First-principles data

Au2Br4Pb (space group P-1) / r2SCAN+rVV10 / cell volume V (Z = 2): 443.9 Å³
HfAu (space group P4/mmm) / PBEsol+SOC / volume of the conventional unit cell: 36.96 Å³ / number of formula units Z: 1 / volume per atom: 18.48 Å³